r2SCAN+rVV10 gives Rb2LiYAt6 in Fm-3m a formation enthalpy of -1.34 eV atom⁻¹.

DFT-r2SCAN gives Ni5As4 in C2/m a formation enthalpy of -0.21 eV atom⁻¹.

DFT-r2SCAN gives orthorhombic La3Rh3Sn in Cmcm, #63 a formation enthalpy of -0.80 eV atom⁻¹.

DFT-r2SCAN predicts that triclinic Li5NbO5 in P-1, #2 has a formation enthalpy of -2.43 eV atom⁻¹.